When LiY2CuSe4 [P3m1, #156] is calculated with r²SCAN, the conventional cell volume is 193.6 Å³ and the number of formula units Z is 1.
When TaMoSe4 [P-6m2] is calculated with PBE+D3(BJ), the conventional cell volume (Z = 1) is 123.3 Å³.
When InAlN2 [P3m1, #156] is calculated with PBEsol, the conventional cell volume is 103.3 Å³, the number of formula units Z is 2 and the volume per atom is 12.91 Å³.
We ran r²SCAN+rVV10 on HgSb2 [I4122, #98] and found that its conventional cell volume is 378.6 Å³, its number of atoms in the cell is 12 and its volume per atom is 31.55 Å³.
We ran rev-vdW-DF2 on TiZr2TaSe8 [C2/m] and found that its conventional cell volume is 560.1 Å³, its number of formula units Z is 2 and its volume per atom is 23.34 Å³.
We ran r²SCAN+rVV10 on ZrW2O7 [P-1, #2] and found that its conventional cell volume is 473.6 Å³ and its number of atoms in the cell is 40.
When aluminium antimonide [P63/mmc, #194] is calculated with r²SCAN+rVV10, the conventional cell volume is 92.44 Å³, the number of atoms in the cell is 4 and the volume per atom is 23.11 Å³.
When Mg4CuAg3Sb4 [I-4c2] is calculated with r²SCAN, the conventional cell volume (Z = 4) is 1042 Å³.
When Sr2CaP2 [Cmc21, #36] is calculated with r²SCAN+rVV10, the conventional cell volume (20 atoms) is 594.0 Å³.
We ran revPBE on sphalerite zinc monoselenide and found that its conventional cell volume is 193.8 Å³, its number of formula units Z is 4 and its volume per atom is 24.23 Å³.
We ran r²SCAN+rVV10 on SrTeBr [P4/nmm, #129] and found that its conventional cell volume is 190.2 Å³, its number of atoms in the cell is 6 and its volume per atom is 31.70 Å³.
We ran r²SCAN on Ca2LuS3 [P-3m1, #164] and found that its conventional cell volume (Z = 1) is 129.1 Å³.